Calculated properties

orthorhombic V₅Ge [Cmmm] by r²SCAN → crystallographic density Dx 6.801 g cm⁻³, mean nearest-neighbour distance 2.557 angstrom, lattice parameter a 4.133 angstrom, b-axis lattice constant 12.31 angstrom, length of lattice vector c 3.142 angstrom, average distance from the Ge site to its 14 nearest neighbors 2.763 angstrom
tetragonal K₂GaCl₅ [I4mm] by r²SCAN → crystallographic density Dx 2.292 g cm⁻³, mean nearest-neighbour distance 2.546 angstrom, lattice parameter a 7.266 angstrom, length of lattice vector c 8.924 angstrom, average distance between K and its 10 nearest neighbours 3.462 angstrom
triclinic AlSbO₃S [P1̄] by r2SCAN+rVV10 → crystallographic density Dx 4.16 g cm⁻³, ΔE vs. competing phases 42 meV per atom, atomisation energy per atom 5.03 eV atom⁻¹
tetragonal CaN₂ (calcium diazenide) [I4/mmm] by r²SCAN → crystallographic density Dx 2.92 g cm⁻³, ΔE vs. competing phases -71 meV per atom, atomisation energy per atom 4.53 eV atom⁻¹, total density of states (TDOS) at EF 0.09 per eV per atom
orthorhombic Nd₄Zn₁₂PbSnGe₄ [Pmm2] by r²SCAN → crystallographic density Dx 7.62 g cm⁻³, ΔE vs. competing phases 58 meV per atom, total density of states (TDOS) at EF 0.15 per eV per atom
amorphous Si₀.₅₅Mg₀.₄Ba₀.₀₅O₁.₅₅ by r2SCAN+rVV10 (remark: a learned potential made the glass) → dens. 2.841 g cm⁻³, Young's modulus 74.4 GPa, mean cationic coordination number ⟨CN⟩ 4.47, mean bond length ⟨d⟩ 1.907 angstrom, per-atom formation energy -3.00 eV atom⁻¹
triclinic Bi₂CuInO₆ [P1] by r2SCAN+rVV10 → crystallographic density Dx 8.77 g cm⁻³, ΔE vs. competing phases 92 meV per atom, atomisation energy per atom 4.15 eV atom⁻¹
tetragonal Pr₅Sn₂Te₂ [I4/mmm] by r²SCAN → crystallographic density Dx 6.64 g cm⁻³, ΔE vs. competing phases 53 meV per atom, total density of states (TDOS) at EF 0.60 per eV per atom
tetragonal Ca₂CuZn₃Ge₄ [P4̄m2] by r²SCAN → crystallographic density Dx 5.62 g cm⁻³
monoclinic Ba₂Mg₃Si₄ [C2/m] by r²SCAN → crystallographic density Dx 3.50 g cm⁻³, ΔE vs. competing phases -3 meV per atom, atomisation energy per atom 3.51 eV atom⁻¹, total density of states (TDOS) at EF 0.17 per eV per atom
amorphous Ta–Cu (50 at.% Ta and 50 at.% Cu) by r²SCAN (remark: a learned potential made the glass; some cells are partly ordered) → mass density ρm 13.5 g cm⁻³
tetragonal Ca₂ZnN₂ [I4/mmm] by r²SCAN → crystallographic density Dx 3.62 g cm⁻³, ΔE vs. competing phases -118 meV per atom, atomisation energy per atom 3.91 eV atom⁻¹
monoclinic Nb₂₀Ga₄As₈O [Cm], treated as non-magnetic by r²SCAN → crystallographic density Dx 8.44 g cm⁻³, atomisation energy per atom 5.65 eV atom⁻¹, total density of states (TDOS) at EF 0.447 per eV per atom
tetragonal InAlSb₂ [P4̄m2] by r2SCAN+rVV10 → crystallographic density Dx 5.03 g cm⁻³, ΔE vs. competing phases 8 meV per atom, atomisation energy per atom 3.19 eV atom⁻¹
monoclinic Li₂₄Zr₆O₁₉(O₂)₅ [Cm] by r2SCAN+rVV10 → crystallographic density Dx 3.54 g cm⁻³, ΔE vs. competing phases 36 meV per atom, atomisation energy per atom 5.09 eV atom⁻¹
amorphous Ge₀.₃₉Te₀.₀₇Se₀.₅₄ by r2SCAN+rVV10 (remark: a learned potential made the glass) → dens. 4.487 g cm⁻³, Young's modulus 21.141 GPa, mean coordination number ⟨r⟩ 2.770, mean bond length ⟨d⟩ 2.431 angstrom, per-atom formation energy -0.155 eV atom⁻¹